Computed values

DFT (r2SCAN) predicts that BiGa2Al(BO3)4 (No. 5) has a vibrational free energy at 50 K of 101 meV atom⁻¹, a vibrational free energy at 100 K of 100 meV atom⁻¹, a vibrational free energy at 200 K of 94 meV atom⁻¹, a vibrational free energy at 298 K of 83 meV atom⁻¹, a vibrational free energy at 600 K of 17 meV atom⁻¹ and a vibrational free energy at 1000 K of -120 meV atom⁻¹. DFT (r2SCAN) gives orthorhombic bismuth trifluoride a vibrational free energy at 50 K of 37 meV atom⁻¹, a vibrational free energy at 100 K of 34 meV atom⁻¹, a vibrational free energy at 200 K of 17 meV atom⁻¹, a vibrational free energy at 298 K of -10 meV atom⁻¹, a vibrational free energy at 600 K of -134 meV atom⁻¹ and a vibrational free energy at 1000 K of -357 meV atom⁻¹. DFT (r2SCAN) gives BaGdF5 (barium gadolinium fluoride) (No. 15) a vibrational free energy at 50 K of 41 meV atom⁻¹, a vibrational free energy at 100 K of 38 meV atom⁻¹, a vibrational free energy at 200 K of 23 meV atom⁻¹, a vibrational free energy at 298 K of -2 meV atom⁻¹, a vibrational free energy at 600 K of -119 meV atom⁻¹ and a vibrational free energy at 1000 K of -333 meV atom⁻¹. DFT (r2SCAN) predicts that AgGa(SeO4)2 (No. 12) has a vibrational free energy at 50 K of 71 meV atom⁻¹, a vibrational free energy at 100 K of 68 meV atom⁻¹, a vibrational free energy at 200 K of 56 meV atom⁻¹, a vibrational free energy at 298 K of 37 meV atom⁻¹, a vibrational free energy at 600 K of -57 meV atom⁻¹ and a vibrational free energy at 1000 K of -236 meV atom⁻¹. r2SCAN+U gives DyNi(SO4)(OH)3 (No. 62) a vibrational free energy at 50 K of 137 meV atom⁻¹, a vibrational free energy at 100 K of 135 meV atom⁻¹, a vibrational free energy at 200 K of 128 meV atom⁻¹, a vibrational free energy at 298 K of 116 meV atom⁻¹, a vibrational free energy at 600 K of 48 meV atom⁻¹ and a vibrational free energy at 1000 K of -89 meV atom⁻¹. r2SCAN+rVV10 predicts that NaLi2AcBi2 (No. 164) has a vibrational free energy at 50 K of 28 meV atom⁻¹, a vibrational free energy at 100 K of 22 meV atom⁻¹, a vibrational free energy at 200 K of -3 meV atom⁻¹, a vibrational free energy at 298 K of -38 meV atom⁻¹, a vibrational free energy at 600 K of -188 meV atom⁻¹ and a vibrational free energy at 1000 K of -447 meV atom⁻¹. r2SCAN+U gives Mg2MnSbO6 (No. 1) a vibrational free energy at 50 K of 73 meV atom⁻¹, a vibrational free energy at 100 K of 72 meV atom⁻¹, a vibrational free energy at 200 K of 66 meV atom⁻¹, a vibrational free energy at 298 K of 54 meV atom⁻¹, a vibrational free energy at 600 K of -20 meV atom⁻¹ and a vibrational free energy at 1000 K of -172 meV atom⁻¹. DFT (r2SCAN) gives AgAlSi3O8 (P-1) a vibrational free energy at 50 K of 93 meV atom⁻¹, a vibrational free energy at 100 K of 91 meV atom⁻¹, a vibrational free energy at 200 K of 82 meV atom⁻¹, a vibrational free energy at 298 K of 67 meV atom⁻¹, a vibrational free energy at 600 K of -10 meV atom⁻¹ and a vibrational free energy at 1000 K of -163 meV atom⁻¹. DFT (r2SCAN) gives KTe3O6F (No. 148) a vibrational free energy at 50 K of 55 meV atom⁻¹, a vibrational free energy at 100 K of 52 meV atom⁻¹, a vibrational free energy at 200 K of 38 meV atom⁻¹, a vibrational free energy at 298 K of 15 meV atom⁻¹, a vibrational free energy at 600 K of -93 meV atom⁻¹ and a vibrational free energy at 1000 K of -291 meV atom⁻¹. r2SCAN+U predicts that ZrTiMoO6 (No. 7) has a vibrational free energy at 50 K of 68 meV atom⁻¹, a vibrational free energy at 100 K of 67 meV atom⁻¹, a vibrational free energy at 200 K of 59 meV atom⁻¹, a vibrational free energy at 298 K of 45 meV atom⁻¹, a vibrational free energy at 600 K of -36 meV atom⁻¹ and a vibrational free energy at 1000 K of -199 meV atom⁻¹. r2SCAN+U predicts that RbK2Mn2F7 (No. 139) has a vibrational free energy at 50 K of 35 meV atom⁻¹, a vibrational free energy at 100 K of 31 meV atom⁻¹, a vibrational free energy at 200 K of 13 meV atom⁻¹, a vibrational free energy at 298 K of -16 meV atom⁻¹, a vibrational free energy at 600 K of -147 meV atom⁻¹ and a vibrational free energy at 1000 K of -378 meV atom⁻¹. r2SCAN+U gives Mg2InWO6 (No. 1) a vibrational free energy at 50 K of 69 meV atom⁻¹, a vibrational free energy at 100 K of 67 meV atom⁻¹, a vibrational free energy at 200 K of 60 meV atom⁻¹, a vibrational free energy at 298 K of 45 meV atom⁻¹, a vibrational free energy at 600 K of -35 meV atom⁻¹ and a vibrational free energy at 1000 K of -197 meV atom⁻¹. DFT (r2SCAN) gives CuHg2AlS4 (I-4) a vibrational free energy at 50 K of 35 meV atom⁻¹, a vibrational free energy at 100 K of 29 meV atom⁻¹, a vibrational free energy at 200 K of 8 meV atom⁻¹, a vibrational free energy at 298 K of -24 meV atom⁻¹, a vibrational free energy at 600 K of -163 meV atom⁻¹ and a vibrational free energy at 1000 K of -405 meV atom⁻¹. DFT (r2SCAN) gives BaPtGeO6 (P312) a vibrational free energy at 50 K of 65 meV atom⁻¹, a vibrational free energy at 100 K of 63 meV atom⁻¹, a vibrational free energy at 200 K of 52 meV atom⁻¹, a vibrational free energy at 298 K of 34 meV atom⁻¹, a vibrational free energy at 600 K of -58 meV atom⁻¹ and a vibrational free energy at 1000 K of -236 meV atom⁻¹. DFT (r2SCAN) predicts that Ac2Zr2O7 (Fd-3m) has a vibrational free energy at 50 K of 55 meV atom⁻¹, a vibrational free energy at 100 K of 53 meV atom⁻¹, a vibrational free energy at 200 K of 41 meV atom⁻¹, a vibrational free energy at 298 K of 21 meV atom⁻¹, a vibrational free energy at 600 K of -78 meV atom⁻¹ and a vibrational free energy at 1000 K of -267 meV atom⁻¹. DFT (r2SCAN) gives BaGa2O4 (barium gallate) (No. 40) a vibrational free energy at 50 K of 61 meV atom⁻¹, a vibrational free energy at 100 K of 58 meV atom⁻¹, a vibrational free energy at 200 K of 45 meV atom⁻¹, a vibrational free energy at 298 K of 24 meV atom⁻¹, a vibrational free energy at 600 K of -77 meV atom⁻¹ and a vibrational free energy at 1000 K of -266 meV atom⁻¹.